Computed values

[r²SCAN+rVV10] K4Ce3MnSe8 in R-3m, No. 166: normalized first moment of the occupied Mn 3d projected density of states about EF = -3.14 eV, 4p orbital population per Se atom (occupied states) = 4.8, normalized first moment of the occupied Se 4p projected density of states about EF = -2.20 eV
[r²SCAN+rVV10] FrEuMnSe3 in Cmcm, No. 63: normalized first moment of the occupied Se 4p projected density of states about EF = -2.10 eV
[r²SCAN+rVV10] AgSn2Se4 in I-4: normalized first moment of the occupied Se 4p projected density of states about EF = -3.51 eV
[r2SCAN] CsCl-type uranium arsenide: normalized first moment of the occupied As 4p projected density of states about EF = -2.72 eV
[r2SCAN] LaPd3S4 in Pm-3n, No. 223: normalized first moment of the occupied S 3p projected density of states about EF = -4.11 eV
[r2SCAN] BaHf2CuP4 in Cmcm, No. 63: normalized first moment of the occupied P 3p projected density of states about EF = -2.67 eV
[r2SCAN] TmCuAs2 in P4/nmm, No. 129: normalized first moment of the occupied As 4p projected density of states about EF = -3.40 eV
[r²SCAN+rVV10] Y4ScTe5 in I4/mmm, No. 139: normalized first moment of the occupied Te 5p projected density of states about EF = -4.43 eV
[r2SCAN] Yb2W2C3 in C2/m, No. 12: normalized first moment of the occupied C 2p projected density of states about EF = -3.80 eV
[r2SCAN] o-MAX ScMo2AlC2: normalized first moment of the occupied C 2p projected density of states about EF = -3.84 eV
[r²SCAN+rVV10] EuBrCl2 in Pm, No. 6: normalized first moment of the occupied Cl 3p projected density of states about EF = -1.93 eV
[r²SCAN+rVV10] NaAuSnTe2 in P2/c, No. 13: normalized first moment of the occupied Te 5s projected density of states about EF = -11.39 eV, 5p orbital population per Te atom (occupied states) = 4.6, normalized first moment of the occupied Te 5p projected density of states about EF = -2.66 eV
[r²SCAN+rVV10] Y5HfSb6 in C2/m, No. 12: normalized first moment of the occupied Sb 5p projected density of states about EF = -2.83 eV
[r²SCAN+rVV10] Ti4SnTe8 in F-43m, No. 216: normalized first moment of the occupied Te 5s projected density of states about EF = -11.36 eV, 5p orbital population per Te atom (occupied states) = 4.4, normalized first moment of the occupied Te 5p projected density of states about EF = -2.91 eV
[r2SCAN] PuTc4As2 in Cmmm, No. 65: normalized first moment of the occupied As 4s projected density of states about EF = -12.19 eV, 4p orbital population per As atom (occupied states) = 3.4, normalized first moment of the occupied As 4p projected density of states about EF = -4.45 eV
[r²SCAN+U+rVV10] In2CrCl4 in I4/mmm, No. 139: normalized first moment of the occupied Cl 3p projected density of states about EF = -4.84 eV
[r²SCAN+rVV10] TiSb3S8 in R-3m, No. 166: normalized first moment of the occupied S 3p projected density of states about EF = -3.18 eV
[r2SCAN] Li5SnAs3 in C2/c, No. 15: normalized first moment of the occupied As 4p projected density of states about EF = -1.73 eV
[r²SCAN+rVV10] Y8SnAs3Te4 in R-3m, No. 166: normalized first moment of the occupied Te 5p projected density of states about EF = -4.16 eV
[r2SCAN] SnTaS2 in P-6m2, No. 187: normalized first moment of the occupied S 3p projected density of states about EF = -4.19 eV
[r2SCAN] Sc4GaSnC2 in P-6m2, No. 187: normalized first moment of the occupied Sn 5s projected density of states about EF = -7.03 eV, 5p orbital population per Sn atom (occupied states) = 2.9, 2p orbital population per C atom (occupied states) = 3.5, normalized first moment of the occupied C 2p projected density of states about EF = -1.98 eV
[r2SCAN] Y2Fe2Si2C in C2/m, No. 12: normalized first moment of the occupied C 2p projected density of states about EF = -3.74 eV
[r²SCAN+rVV10] Y6Ge2PTe3 in C2/m, No. 12: normalized first moment of the occupied P 3p projected density of states about EF = -3.19 eV, 5s orbital population per Te atom (occupied states) = 1.6, normalized first moment of the occupied Te 5s projected density of states about EF = -12.20 eV, 5p orbital population per Te atom (occupied states) = 4.6, normalized first moment of the occupied Te 5p projected density of states about EF = -3.84 eV
[r²SCAN+rVV10] Sn3SeS2 in P-3m1, No. 164: normalized first moment of the occupied S 3p projected density of states about EF = -4.02 eV
[r²SCAN+rVV10] La4SbAsS2 in P2/m, No. 10: normalized first moment of the occupied S 3p projected density of states about EF = -4.44 eV